Computed values

## L12 MnPt3 [Pm-3m]
HSE06 hybrid DFT results
net moment per formula unit: 5.07 μB

## ZrCrGaC [P3m1]
DFT (PBEsol) results
remark: another spin order may be lower
net moment: 1.18 μB/formula unit

## Cu9 Sc5 Se12 [P31m]
r²SCAN+rVV10 results
total spin moment: 0.00 μB/formula unit

## Li14 Mn2 O9 [P-3]
DFT (PBEsol) results
remark: another spin order may be lower
total magnetic moment per formula unit: 10.0 μB

## Cr4 Fe1 Li1 S8 [P-1]
r2SCAN meta-GGA results
net moment per formula unit: 7.0 μB

## Ag1 As1 Cu1 O4 [I-4]
HSE06 hybrid DFT results
remark: doubtful: it relaxed to a cell whose proportions differ from the given one's by over 8%; other calculations of this phase find no net moment
magnetic moment: 1.00 μB per formula unit

## C2 Ga1 In1 Mn6 [P4/mmm]
revPBE results
remark: another spin order may be lower
total spin moment: 9.77 μB per formula unit

## NbCrSi3C5 [P3m1]
r2SCAN meta-GGA results
remark: another spin order may be lower
magnetic moment per formula unit: 1.90 μB

## EuMo2Si2B4 [Immm]
DFT (PBE) results
total spin moment: 6.34 μB per formula unit

## Ir1 P1 S1 [Pca2_1]
r²SCAN+rVV10 results
total spin moment: 0.00 μB/formula unit

## Hg2CuTi-type Ti2CoGe
DFT (PBEsol) results
remark: another spin order may be lower
total spin moment: 2.99 μB per formula unit

## Fe1 Ni1 O6 Sc2 [R3]
DFT (PBE) results
remark: another spin order may be lower
net magnetic moment: 2.0 μB/formula unit

## Mn3FeSn2F12 [C2]
r2SCAN meta-GGA results
remark: another spin order may be lower
net magnetic moment: 19.00 μB/formula unit

## Fe1 Os1 Si1 Ti1 [F-43m]
r2SCAN meta-GGA results
magnetic moment per formula unit: 0.00 μB

## AgVP2S6 [P2/c]
r²SCAN+rVV10 results
net magnetic moment: 0.00 μB/formula unit

## Al1 Nb1 Ni1 [Imma]
r2SCAN meta-GGA results
magnetic moment: 0.00 μB/formula unit